DFT results

compound & space group & case & method & remark & result \\
\hline
Ti$_8$CN$_4$ & P-4m2 & - & DFT (r2SCAN) & - & modulus of elasticity in shear 111 GPa; Young's modulus (Y) 285 GPa \\
intermetallic Nb$_4$Mo & I4/m & - & DFT (r2SCAN) & - & calculated band gap 0.00 eV \\
cobalt nickel gallium germanide (CoNi$_3$Ga$_4$Ge$_4$) & I-42m & - & DFT (r2SCAN) & - & wavenumber of the lowest-lying optical phonon at the Brillouin zone centre (negative if imaginary) 102.3 cm^-1 \\
intermetallic FePt$_5$ & P4/mmm & - & DFT (r2SCAN) & - & modulus of elasticity in shear 70.7 GPa; Young's modulus (Y) 194 GPa; Poisson's ratio 0.37; ρ 19.2 g/cm3; bulk modulus under hydrostatic loading 247 GPa; universal anisotropy 0.98 \\
Mg2NiO3 & Immm & at 600 K & r2SCAN+U & - & median phonon MFP for thermal transport 44 nm; median heat-carrier speed 5.0 km s⁻¹; median lifetime of the phonons responsible for heat conduction 8.1 ps \\
amorphous (Al$_2$O$_3$)$_{0.695}$(HfO$_2$)$_{0.305}$ & - & - & r2SCAN+rVV10 & a learned potential made the glass & mass density 4.641 g/cm3; Young's modulus (Y) 166.442 GPa; cation coordination number (mean) 4.957; average bond length 1.882 Å; per-atom formation energy -3.326 eV/atom \\
potassium vanadium telluride (K$_2$VTe$_3$) & P-1 & - & hybrid DFT (HSE06) & - & calculated minimum vertical gap between the valence and conduction bands 1.40 eV; calculated SOC-corrected band gap 1.38 eV \\
cesium rubidium beryllium fluoride (CsRbBeF$_4$) & P2$_1$/m & - & DFT (r2SCAN) & - & Bader partial charge averaged over Cs sites 0.93 e; Bader partial charge averaged over Rb sites 0.90 e; Bader partial charge averaged over Be sites 1.77 e; Bader partial charge averaged over F sites -0.90 e \\
magnesium molybdenum nitride (Mg$_3$MoN$_4$) & C2 & - & DFT (r2SCAN) & - & cell volume per atom 10.3 A^3/atom \\
intermetallic CrNi$_9$Al$_2$ & P4/mmm & - & DFT (r2SCAN) & - & ε″ (interband, 3 eV) 12; ε″ (interband, 5 eV) 5.9 \\
IrHfSr2O6 & Fm-3m & - & DFT (r2SCAN) & - & EFG tensor eigenvalue V$_{zz}$ for Sr 0.00 ×10²¹ V/m²; EFG tensor eigenvalue V$_{zz}$ for Hf 0.00 ×10²¹ V/m²; EFG tensor eigenvalue V$_{zz}$ for Ir 0.00 ×10²¹ V/m²; EFG tensor eigenvalue V$_{zz}$ for O 6.66 ×10²¹ V/m²; EFG asymmetry parameter η at the O site 0.00; magnitude of C$_Q$(O) 4.12 MHz \\
sinoite (Si$_2$N$_2$O) & - & oxygen-on-nitrogen antisite complexed with a missing nitrogen atom & hybrid DFT (HSE06) & O_N–v_N(-4) may not be converged; at or just beyond a band edge in HSE06 & (−4/−2) transition level above the valence band 6.77 eV; (−4/−2) transition level below the conduction band -0.17 eV \\
Y5AlS4 & I4/m & - & DFT (r2SCAN) & - & stiffness matrix element C$_{11}$ 179 GPa; stiffness matrix element C$_{12}$ 39.9 GPa; stiffness matrix element C$_{13}$ 24.1 GPa; stiffness matrix element C$_{33}$ 202 GPa; stiffness matrix element C$_{44}$ 37.3 GPa; stiffness matrix element C$_{66}$ 53.0 GPa \\
barium aluminum antimonide (Ba$_6$AlSb$_2$) & P-62m & - & r2SCAN+rVV10 & - & magnitude of C$_Q$(Sb) 44.9 MHz; highest zero-field quadrupole resonance frequency of the Sb nuclei 13.5 MHz \\
intermetallic Sr$_2$CuAg$_2$ & C2/m & - & DFT (r2SCAN) & - & ε″ (interband, 3 eV) 4.6; ε″ (interband, 5 eV) 2.1 \\
cesium yttrium cobalt selenide (CsYCoSe$_3$) & Cmcm & - & r2SCAN+rVV10 & - & EFG tensor eigenvalue V$_{zz}$ for Cs 5.73 ×10²¹ V/m²; EFG asymmetry parameter η at the Cs site 0.67; magnitude of C$_Q$(Cs) 0.475 MHz; highest zero-field quadrupole resonance frequency of the Cs nuclei 0.097 MHz; EFG tensor eigenvalue V$_{zz}$ for Y 3.10 ×10²¹ V/m²; EFG asymmetry parameter η at the Y site 0.18 \\